Calculated properties

We ran PET-OMAD-S (machine-learned potential) on lithium platinate (Li2PtO3) in C2/m, no. 12 and found that its volume of the unit cell is 221.6 Å³, its number of formula units Z is 4 and its volume per atom is 9.235 Å³.
We ran r2SCAN+rVV10 on SiGe2C in P3m1, no. 156 and found that its unit-cell volume is 65.05 Å³ and its number of atoms in the cell is 4.
When CdZnO2 in R3m, no. 160 is calculated with SevenNet-0 (machine-learned potential), the unit cell volume (hexagonal axes) is 175.5 Å³, the number of atoms in the cell is 12 and the volume per atom is 14.62 Å³.
We ran PBEsol on Zr3InB4 in Pmmm and found that its conventional cell volume is 102.7 Å³ and its number of formula units Z is 1.
When calcium chloride iodide (CaICl) in C2/m, no. 12 is calculated with PET-MAD-S 1.6+D3(BJ) (machine-learned potential), the unit-cell volume is 811.9 Å³, the number of atoms in the cell is 24 and the volume per atom is 33.83 Å³.
We ran PBEsol on CaCu2In in R-3m, no. 166 and found that its cell volume V (hexagonal axes, 12 atoms) is 243.4 Å³.
When TiTa5 in P21/m, no. 11 is calculated with r2SCAN, the cell volume V (Z = 2) is 214.4 Å³.
We ran PBE on GaAlN2 in R-3m, no. 166 and found that its unit cell volume (hexagonal axes, 12 atoms) is 108.9 Å³ and its volume per atom is 9.077 Å³.
When TiFe2Al in P4/mmm, no. 123 is calculated with EAM (force field), the volume of the conventional unit cell is 55.53 Å³ and the number of atoms in the cell is 4.
We ran r2SCAN on Hg2Sn2S3Te in P4mm, no. 99 and found that its cell volume V is 201.4 Å³ and its number of atoms in the cell is 8.
When Ti3NbAl8 in Cm, no. 8 is calculated with PBEsol, the conventional cell volume is 375.3 Å³, the number of atoms in the cell is 24 and the volume per atom is 15.64 Å³.
We ran PBEsol on Gd3SnN in Pm-3m, no. 221 and found that its conventional cell volume is 110.1 Å³ and its number of formula units Z is 1.
When InGa2AlSb4 in I-4, no. 82 is calculated with PET-OMat-S+D3(BJ) (machine-learned potential), the cell volume V is 485.0 Å³ and the number of atoms in the cell is 16.
When Li3MoS3F3 in R3 is calculated with BEEF-vdW, the unit cell volume (hexagonal axes) is 474.4 Å³ and the number of atoms in the cell is 30.
When TaMo15 in Pm-3m, no. 221 is calculated with PBEsol, the unit-cell volume (Z = 1) is 246.9 Å³.
When niobium(IV) sulfide (NbS2) in P63/mmc, no. 194 is calculated with r2SCAN+D3(BJ), the conventional cell volume is 229.3 Å³ and the number of atoms in the cell is 12.
We ran r2SCAN on TiMoC in R3m, no. 160 and found that its volume of the conventional unit cell (hexagonal axes, Z = 3) is 114.2 Å³ and its volume per atom is 12.69 Å³.
We ran r2SCAN on Sc3Mg2In in P-3m1, no. 164 and found that its unit-cell volume (Z = 1) is 135.8 Å³ and its volume per atom is 22.64 Å³.
When Sn2Ge3SeTe4 in R3m, no. 160 is calculated with PBEsol, the unit cell volume (hexagonal axes) is 815.9 Å³ and the number of formula units Z is 3.
We ran r2SCAN on Y2CoRh in P4/mmm and found that its unit cell volume (4 atoms) is 79.00 Å³ and its volume per atom is 19.75 Å³.
When tricalcium tellurate (Ca3TeO6) in R3, no. 146 is calculated with r2SCAN, the unit cell volume (hexagonal axes, 30 atoms) is 401.4 Å³ and the volume per atom is 13.38 Å³.
We ran MS-B86bl on NbW2Si6 in C222, no. 21 and found that its cell volume V (18 atoms) is 246.9 Å³ and its volume per atom is 13.72 Å³.
We ran LDA on HfSi7C8 in P3m1 and found that its conventional cell volume is 173.0 Å³ and its number of formula units Z is 1.
When GaPHCl in P-3m1, no. 164 is calculated with HSE06+D3, the cell volume V is 161.8 Å³ and the number of atoms in the cell is 8.